First-principles data

PbLa (No. 221)
functional: HSEsol+SOC
V/N: 31 Å^3/atom

Sc2GeSe (No. 141)
functional: r²SCAN+rVV10
V/N: 21 Å^3/atom